First-principles data

orthorhombic GeAs2S2Te2 (Imm2) by SevenNet-l3i5 (machine-learned potential) -> conventional cell volume 392.6 Å³, number of formula units Z 2
tetragonal Zr2Ge (zirconium germanide) (P4/nmm) by PBEsol -> conventional cell volume (6 atoms) 117.2 Å³, volume per atom 19.53 Å³
monoclinic BaCuN (barium copper nitride) (C2/c) by PBE -> conventional cell volume 757.4 Å³, number of formula units Z 12, volume per atom 21.04 Å³
tetragonal Yb-Ir-In compound YbIrIn5 (P4/mmm) by r2SCAN -> conventional cell volume (Z = 1) 159.9 Å³
Fe5Pt4Co (P4/mmm) by HSEsol -> conventional cell volume 133.1 Å³, number of formula units Z 1
beta-CsSnBr3 by r2SCAN -> conventional cell volume (10 atoms) 392.8 Å³, volume per atom 39.28 Å³
trigonal In3Al5As8 (indium aluminum arsenide) (P3m1) by PET-MAD-S 1.6 (machine-learned potential) -> conventional cell volume 398.8 Å³, number of formula units Z 1
Rb2ReO4 (C2/m) by r2SCAN -> conventional cell volume 570.6 Å³, number of atoms in the cell 28, volume per atom 20.38 Å³
triclinic Sc-Hf-Zr compound ScHf2Zr8 (P-1) by r2SCAN -> conventional cell volume (11 atoms) 257.0 Å³, volume per atom 23.36 Å³
rhombohedral Pb16PdZr15O48 (lead palladium zirconium oxide) (R3) by HSE06 -> conventional cell volume (hexagonal axes, 240 atoms) 3466 Å³, volume per atom 14.44 Å³
monoclinic Fe-Co-Pt compound Fe9CoPt2 (P2/m) by PBEsol -> conventional cell volume (12 atoms) 144.8 Å³
tetragonal Sr-Mg-Ag compound SrMg2Ag4 (I4/mmm) by LDA -> conventional cell volume (14 atoms) 276.7 Å³